First-principles data

[r2SCAN meta-GGA] Fe2Co4AlGe (space group Amm2): largest atomic moment = 3.06 μB, magnetisation = 1.39 T, size of the spin polarisation at Fermi level = 100 %, lead of parallel spins over the best other order = 153 meV per magnetic atom
[r2SCAN meta-GGA] Ca2In3Sn3 (space group Pmmm): states at Fermi level with spin-orbit coupling = 0.47 per eV per atom
[r2SCAN meta-GGA] monoclinic Ca2P2S6 (space group P2_1/c): electronic permittivity = 4.95, ionic permittivity = 5.10, refractive index = 2.23, birefringence = 0.029, reflectance below the gap = 0.144, electronic polarisability = 30.1 Å³ per formula unit
[r2SCAN meta-GGA] tetragonal Ta2Au (space group P4_2/mnm): elastic constant (C11) = 377 GPa, elastic constant (C12) = 169 GPa, elastic constant (C13) = 110 GPa, elastic constant (C33) = 437 GPa, elastic constant (C44) = 71.5 GPa, elastic constant (C66) = 85.5 GPa
[r2SCAN with HSE06 band edges] monoclinic Mg2Si2AsP3 (space group C2), antisite silicon on the magnesium sublattice: emission width at 300 K (hole capture at charge +1) = 0.36 eV
[r2SCAN+rVV10] monoclinic C12H14N2O6S (space group C2/c): volume = 9.3 Å³/atom
[HSE06 hybrid DFT] monoclinic CaV3O8 (space group C2/m): calculated band gap = 2.45 eV
[r2SCAN meta-GGA] rhombohedral LaAu4Zn2Al (space group R-3m): field gradient Vzz (La) = 0.66 ×10²¹ V/m², field gradient's asymmetry (La) = 0.00, quadrupole coupling size (La) = 3.28 MHz, highest NQR line (La) = 0.703 MHz, field gradient Vzz (Zn) = 3.06 ×10²¹ V/m², field gradient's asymmetry (Zn) = 0.00
[r2SCAN meta-GGA] HfGa2/BeTe (110) stack: interface energy = 0.93 J/m²
[r2SCAN+rVV10] glassy Si0.51Sr0.3Al0.19O1.187N0.278 (remark: a learned potential made the glass; this method failed its lab check; its conductivities tend to be low): Allen-Feldman thermal conductivity (100 K) = 0.378 W/(m K), Allen-Feldman thermal conductivity (150 K) = 0.515 W/(m K), Allen-Feldman thermal conductivity (200 K) = 0.611 W/(m K), Allen-Feldman thermal conductivity (250 K) = 0.680 W/(m K), Allen-Feldman thermal conductivity (400 K) = 0.800 W/(m K), Allen-Feldman thermal conductivity (500 K) = 0.842 W/(m K)
[GGA-PBEsol] trigonal Ag3O (space group P-31m): resistivity from phonons at 300 K (in the basal plane) = 45.13 μΩ cm, resistivity from phonons at 300 K (along c) = 26.29 μΩ cm, electron-phonon coupling constant λ = 0.170, electrons' mean free path at 300 K = 11.56 nm
[GGA-PBEsol] rhombohedral CoAg6 (space group R-3m): density of states within about 0.2 eV of the Fermi level = 0.528 states/eV per atom, spin polarisation near the Fermi level = -48.73 %, largest spin moment on one atom = 1.771 μB
[r2SCAN meta-GGA] AgSbO3 (space group C2/m), 121Sb Mössbauer spectrum: isomer shift against InSb (Sb) = 7.54 mm/s, quadrupole coupling (Sb) = -1.91 mm/s, field gradient Vzz (Sb) = 4.36 ×10²¹ V/m², field gradient's asymmetry (Sb) = 0.65
[HSE06 hybrid DFT] triclinic C18H18Bi2Br6S4 (space group P-1): calculated least direct gap = 3.05 eV, calculated band gap with spin-orbit coupling = 2.20 eV, calculated least direct gap with spin-orbit coupling = 2.28 eV
[r2SCAN+D3(BJ)] monoclinic Mg5Zn3O8 (space group P2/m), lithium-on-magnesium substitution (site 2 of 3), 1 in 10: substitution energy = 3.53 eV
[DFT-LDA] AlWCN (space group P3m1): density of states within about 0.2 eV of the Fermi level = 0.247 states/eV per atom, mean Fermi velocity = 3.885 10⁵ m/s